Task: estimate the r2SCAN+rVV10 result for Tl4MnSc3Se8 [R-3m].
Answer: Mn–Se nearest-neighbor distance 2.68 angstrom, Sc–Se nearest-neighbor distance 2.71 angstrom and Tl–Se nearest-neighbor distance 3.21 angstrom

Task: estimate the DFT-r2SCAN result for Ca$_{7}$Cu$_{3}$ [P6$_{3}$mc, No. 186].
Answer: ΔE$_{f}$ -0.03 eV atom⁻¹

Task: estimate the PBEsol+DMFT at 600 K with a fixed double counting result for ScZrMn$_{3}$Co [Cmc2$_{1}$, No. 36].
Answer: relative DMFT spectral weight of the magnetic ions at the poorer gap edge (taken as 0 for no gap or a gap set by a wide band) 0.00 %

Q: What does r2SCAN+U give for BaCo(CO$_{3}$)F$_{2}$ [P6$_{3}$, No. 173]?
A: The absolute value of eQV_zz/h at the cobalt nucleus is 75.3 MHz, the highest pure quadrupole resonance frequency of cobalt is 16.1 MHz, the principal EFG component V$_{zz}$ at the C site is 2.97 ×10²¹ V/m², the electric field gradient asymmetry η at the carbon nucleus is 0.00, the principal EFG component V$_{zz}$ at the O site is 11.5 ×10²¹ V/m² and the electric field gradient asymmetry η at the oxygen nucleus is 0.59.